Formula & Symmetry & Functional & on-site magnetic moment m_Ag [μ_B] & on-site magnetic moment m_Pd [μ_B] & on-site magnetic moment m_Np [μ_B] \\
\hline
AgPdNpO6 & C2/c & r2SCAN & 0.33 & 0.05 & 1.03 \\